With r²SCAN+U, we obtain for triclinic V₅O₉ [No. 1] a net moment of 7.0 μB/formula unit.

With r²SCAN, we obtain for hexagonal In₂ZnIr [No. 194] a net moment of 0.00 μB/formula unit.

With r²SCAN, we obtain for orthorhombic Ni₆Fe [No. 71] (remark: another spin order may be lower) a net moment of 7.08 μB/formula unit.

With r²SCAN, we obtain for inverse perovskite InTi₃C a net moment of 0.00 μB/formula unit.

Calculations on triclinic IrSc₂Lu₄O₁₂ [No. 1] with r²SCAN (remark: another spin order may be lower) yield a net moment of 3.00 μB/formula unit.

Calculations on V2WMoS8 [P-6m2] with GGA-PBE (remark: another spin order may be lower) yield a net moment of 1.59 μB/formula unit.

Calculations on AgIn(SeO4)2 [C2/m] with r²SCAN yield a net moment of 0.00 μB/formula unit.

Calculations on Li2ZrS3 [C2/c] with r²SCAN yield a net moment of 0.00 μB/formula unit.

With r²SCAN+rVV10, we obtain for rhombohedral Zn₂CuLuTe₄ [No. 160] a net moment of 0.00 μB/formula unit.

With GGA-PBEsol, we obtain for CrVO4-type ferric orthophosphate (remark: not the ground state) a net moment of 4.73 μB/formula unit.

With r²SCAN, we obtain for rhombohedral RhK₂CsF₆ [No. 160] a net moment of 0.00 μB/formula unit.

With r²SCAN, we obtain for orthorhombic Co₆MnTi₅ [No. 71] a net moment of 8.65 μB/formula unit.